## Bi3 Rh2 (R-3c)
r²SCAN results
unit-cell volume (hexagonal axes): 723.9 Å³
number of formula units Z: 6

## B2 Sc2 Ta1 (C2/c)
HSEsol results
unit cell volume: 319.1 Å³
number of formula units Z: 4
volume per atom: 15.96 Å³

## γ-CuBr (F-43m)
revTPSS results
cell volume: 180.4 Å³
number of atoms in the cell: 8

## Mo1 O6 Ra3 (P-1)
r²SCAN results
cell volume (Z = 2): 353.0 Å³
volume per atom: 17.65 Å³

## As1 Cl1 Co2 O4 (I4_1/amd)
r²SCAN+U results
cell volume: 444.8 Å³
number of formula units Z: 4

## Rh1 Zr1 (Pnma)
r²SCAN+SOC results
unit cell volume (Z = 4): 144.7 Å³
volume per atom: 18.09 Å³

## B1 Ga2 In1 P4 (Cm)
PBEsol results
volume of the conventional unit cell (Z = 2): 302.7 Å³

## Al1 N3 Sc2 (I4/mmm)
TM results
unit cell volume: 126.6 Å³
number of atoms in the cell: 12